Ca3MgPa2N6 [C2/m]
functional: DFT (r2SCAN)
mean Bader effective charge QB of Ca: 1.46 e
mean Bader effective charge QB of Mg: 1.71 e
mean Bader effective charge QB of Pa: 2.48 e
mean Bader effective charge QB of N: -1.84 e

Nb5GaSn2 [I4/mcm]
functional: DFT (r2SCAN)
mean Bader effective charge QB of Nb: 0.58 e
mean Bader effective charge QB of Ga: -0.90 e
mean Bader effective charge QB of Sn: -1.00 e

Ca2La2MgTi3O12 [P1]
functional: DFT (r2SCAN)
mean Bader effective charge QB of Ca: 1.61 e
mean Bader effective charge QB of La: 2.15 e
mean Bader effective charge QB of Mg: 1.75 e
mean Bader effective charge QB of Ti: 2.32 e
mean Bader effective charge QB of O: -1.35 e

Eu2Co12P7 [P-6]
functional: DFT (r2SCAN)
mean Bader effective charge QB of Eu: 1.34 e
mean Bader effective charge QB of Co: 0.16 e
mean Bader effective charge QB of P: -0.66 e

PdCu14Zn [Amm2]
functional: DFT (r2SCAN)
mean Bader effective charge QB of Pd: -0.47 e
mean Bader effective charge QB of Cu: 0.01 e
mean Bader effective charge QB of Zn: 0.31 e

Cs2CuMnBr6 [P4/nmm]
functional: r²SCAN+U+rVV10
mean Bader effective charge QB of Cs: 0.85 e
mean Bader effective charge QB of Cu: 0.82 e
mean Bader effective charge QB of Mn: 1.36 e
mean Bader effective charge QB of Br: -0.65 e

LaYPt [P4/nmm]
functional: DFT (r2SCAN)
mean Bader effective charge QB of La: 1.10 e
mean Bader effective charge QB of Y: 1.51 e
mean Bader effective charge QB of Pt: -2.61 e

LaMg5Sb4 [P-3m1]
functional: r²SCAN+rVV10
mean Bader effective charge QB of La: 1.47 e
mean Bader effective charge QB of Mg: 1.56 e
mean Bader effective charge QB of Sb: -2.31 e

Mg(ClO2)2·6H2O [P42/nmc]
functional: r²SCAN+rVV10
mean Bader effective charge QB of Mg: 1.78 e
mean Bader effective charge QB of H: 0.64 e
mean Bader effective charge QB of Cl: 1.01 e
mean Bader effective charge QB of O: -1.15 e

Na2HfSi4O11 [C2/c]
functional: DFT (r2SCAN)
mean Bader effective charge QB of Na: 0.90 e
mean Bader effective charge QB of Hf: 2.83 e
mean Bader effective charge QB of Si: 3.34 e
mean Bader effective charge QB of O: -1.64 e

NbRu6In5 [Cmmm]
functional: DFT (r2SCAN)
mean Bader effective charge QB of Nb: 1.37 e
mean Bader effective charge QB of Ru: -0.68 e
mean Bader effective charge QB of In: 0.54 e

Sc8IrSn2 [C2/m]
functional: DFT (r2SCAN)
mean Bader effective charge QB of Sc: 1.08 e
mean Bader effective charge QB of Ir: -3.63 e
mean Bader effective charge QB of Sn: -2.49 e

CaAu2S2 [I41/amd]
functional: DFT (r2SCAN)
mean Bader effective charge QB of Ca: 1.57 e
mean Bader effective charge QB of Au: 0.08 e
mean Bader effective charge QB of S: -0.86 e

KCoTaSe3 [P21/m]
functional: DFT (r2SCAN)
mean Bader effective charge QB of K: 0.81 e
mean Bader effective charge QB of Co: 0.31 e
mean Bader effective charge QB of Ta: 1.73 e
mean Bader effective charge QB of Se: -0.95 e

BaAu4Bi4 [P42/nmc]
functional: r²SCAN+rVV10
mean Bader effective charge QB of Ba: 1.40 e
mean Bader effective charge QB of Au: -0.67 e
mean Bader effective charge QB of Bi: 0.32 e

CaAs [P-62m]
functional: r²SCAN+rVV10
mean Bader effective charge QB of Ca: 1.42 e
mean Bader effective charge QB of As: -1.42 e

Na3CdSbSe4 [P21/c]
functional: r²SCAN+rVV10
mean Bader effective charge QB of Na: 0.86 e
mean Bader effective charge QB of Cd: 0.73 e
mean Bader effective charge QB of Sb: 0.92 e
mean Bader effective charge QB of Se: -1.05 e

Tl2HfSnS5 [Cmc21]
functional: r²SCAN+rVV10
mean Bader effective charge QB of Tl: 0.63 e
mean Bader effective charge QB of Hf: 2.18 e
mean Bader effective charge QB of Sn: 1.55 e
mean Bader effective charge QB of S: -1.00 e

HfAg4 [I4/m]
functional: DFT (r2SCAN)
mean Bader effective charge QB of Hf: 1.64 e
mean Bader effective charge QB of Ag: -0.41 e

In2TeCl [Pmmn]
functional: r²SCAN+rVV10
mean Bader effective charge QB of In: 0.73 e
mean Bader effective charge QB of Te: -0.69 e
mean Bader effective charge QB of Cl: -0.77 e

C13H11N3O7 [P21]
functional: r²SCAN+rVV10
mean Bader effective charge QB of C: 0.25 e
mean Bader effective charge QB of H: 0.27 e
mean Bader effective charge QB of O: -0.81 e
mean Bader effective charge QB of N: -0.15 e

Y6MgSi2Se14 [P3]
functional: DFT (r2SCAN)
mean Bader effective charge QB of Y: 1.98 e
mean Bader effective charge QB of Mg: 1.67 e
mean Bader effective charge QB of Si: 2.25 e
mean Bader effective charge QB of Se: -1.29 e

Y3Zr4 [P63/m]
functional: DFT (r2SCAN)
mean Bader effective charge QB of Y: 1.01 e
mean Bader effective charge QB of Zr: -0.76 e

Sc5Ir4Ag [P4/mmm]
functional: DFT (r2SCAN)
mean Bader effective charge QB of Sc: 1.62 e
mean Bader effective charge QB of Ir: -1.74 e
mean Bader effective charge QB of Ag: -1.12 e